Computed values

BaCuZnIn (R3m) by SevenNet-0 (machine-learned potential) -> lowest optical phonon at the zone centre (negative if imaginary) 48.27 cm⁻¹
TaWS₂Se₂ (P3m1), (0001) biaxial strain, ε = +3% by rVV10 -> lowest optical phonon at the zone centre (negative if imaginary) 18.46 cm⁻¹
Hg₄SSeTe₂ (Amm2) by PET-OMat-S (machine-learned potential) -> lowest optical phonon at the zone centre (negative if imaginary) 16.63 cm⁻¹
Cd5Se3Te2 (Imm2), -0.8% biaxial strain in the (010) plane by HSE06 -> lowest optical phonon at the zone centre (negative if imaginary) 32.36 cm⁻¹
In₄CN₂O (I-42m) by r²SCAN (remark: metallic, and in good metals electrons carry most of the heat; the lattice part leaves out scattering by electrons, so may be too high) -> lowest optical phonon at the zone centre (negative if imaginary) 109.8 cm⁻¹, mean lattice thermal conductivity at 300 K 49.27 W/(m K), lattice thermal conductivity across the c axis at 300 K 50.15 W/(m K), lattice thermal conductivity along the c axis at 300 K 47.52 W/(m K), mean lattice thermal conductivity at 300 K with a single isotope of each element 49.59 W/(m K)
WMo3Se4Te4 (P3m1), +1.12% shear strain between [1-100] and [11-20] by r2SCAN+D3(BJ) -> lowest optical phonon at the zone centre (negative if imaginary) 16.11 cm⁻¹
Zn₄GeSe₅ (I4) by PET-OMAD-S (machine-learned potential) -> lowest optical phonon at the zone centre (negative if imaginary) 60.65 cm⁻¹
Sr₆SnPbNF (F-43m) by SevenNet-0 (machine-learned potential) -> lowest optical phonon at the zone centre (negative if imaginary) 16.43 cm⁻¹
antifluorite dimagnesium silicide by PET-OMAD-S (machine-learned potential) -> lowest optical phonon at the zone centre (negative if imaginary) 256.1 cm⁻¹
CsKSe (P4/nmm) by PET-OMAD-S+D3(BJ) (machine-learned potential) -> lowest optical phonon at the zone centre (negative if imaginary) 46.03 cm⁻¹
ZrSi₂CGe₂ (Imm2), (100) biaxial strain, ε = +3% by PET-OMat-S (machine-learned potential) -> lowest optical phonon at the zone centre (negative if imaginary) 59.46 cm⁻¹
HfVP (P-62m) by PBEsol -> lowest optical phonon at the zone centre (negative if imaginary) 108.8 cm⁻¹
ScRhNiCd (F-43m) by HSE06 -> lowest optical phonon at the zone centre (negative if imaginary) 146.8 cm⁻¹
MgCdZnSe₃ (P3m1) by PBEsol -> lowest optical phonon at the zone centre (negative if imaginary) 37.90 cm⁻¹
Ta₄Cr₃ (P6/mmm) by HSE06 -> lowest optical phonon at the zone centre (negative if imaginary) 107.2 cm⁻¹
Sc₂CS (R3m), (0001) biaxial strain, ε = -1% by SevenNet-0 (machine-learned potential) -> lowest optical phonon at the zone centre (negative if imaginary) 184.1 cm⁻¹
Ge₂Sn₅Si (Cmm2), (001) biaxial strain, ε = -3% by PBEsol -> lowest optical phonon at the zone centre (negative if imaginary) 36.29 cm⁻¹
PbGe₃Si (Imm2), uniaxial strain ε = +3% along [010] by PBEsol -> lowest optical phonon at the zone centre (negative if imaginary) 30.00 cm⁻¹
BaMgCu₂P₂ (P-3m1), +1% biaxial strain parallel to (11-20), zero out-of-plane strain by r²SCAN -> lowest optical phonon at the zone centre (negative if imaginary) 83.98 cm⁻¹
thallous arsenate (Tl₃AsO₄) (P6₃) by PBEsol -> lowest optical phonon at the zone centre (negative if imaginary) 29.42 cm⁻¹, mean electronic relative permittivity 4.722, long-wavelength refractive index (mean over directions) 2.173, birefringence (extraordinary less ordinary index) 0.052
CaRhAl (P-62m) by PBEsol -> lowest optical phonon at the zone centre (negative if imaginary) 104.2 cm⁻¹, resistivity from phonons at 300 K (in the basal plane) 24.19 μΩ cm, resistivity from phonons at 300 K (along c) 28.03 μΩ cm, electron-phonon coupling constant λ 0.307, electrons' mean free path at 300 K 8.099 nm
chalcopyrite ZnGeP2 (I-42d), +1% biaxial strain in the (110) plane by vdW-DF2 -> lowest optical phonon at the zone centre (negative if imaginary) 91.22 cm⁻¹
silicon(IV) fluoride (SiF₄) (I-43m), 4 GPa by HSE06+D3 -> lowest optical phonon at the zone centre (negative if imaginary) 179.6 cm⁻¹
Mg2Hg4Se5S (Cm), +1.5% biaxial strain in the (100) plane by r²SCAN -> lowest optical phonon at the zone centre (negative if imaginary) 22.88 cm⁻¹
Mg2La2Pd (I4/mmm), +3% biaxial strain in the (001) plane by HSE06 -> lowest optical phonon at the zone centre (negative if imaginary) 48.02 cm⁻¹
Ga₄Al₃As₃Sb₄ (R3m), lattice parameters set to Ga₄Al₃P₃Sb₄ values by PBEsol -> lowest optical phonon at the zone centre (negative if imaginary) 28.19 cm⁻¹
Mg₃Hg₂Se₅ (R3m) by r²SCAN -> lowest optical phonon at the zone centre (negative if imaginary) 18.05 cm⁻¹
IrCuMg₄ (P4/mmm) by PET-OMAD-S (machine-learned potential) -> lowest optical phonon at the zone centre (negative if imaginary) 108.5 cm⁻¹
dipotassium selenide (K₂Se) (Pnma) by r²SCAN -> lowest optical phonon at the zone centre (negative if imaginary) 34.68 cm⁻¹, mean electronic relative permittivity 3.408, long-wavelength refractive index (mean over directions) 1.846
CaSn₂As (P4/mmm), lattice parameters set to CaSn₂Sb values by SOGGA -> lowest optical phonon at the zone centre (negative if imaginary) 31.59 cm⁻¹
Zr8W (I4/mmm) by PBEsol -> lowest optical phonon at the zone centre (negative if imaginary) -43.09 cm⁻¹
indium antimonate (InSbO₄) (I-4) by r²SCAN (remark: doubtful: it relaxed to a cell whose proportions differ from the given one's by over 8%) -> lowest optical phonon at the zone centre (negative if imaginary) 111.4 cm⁻¹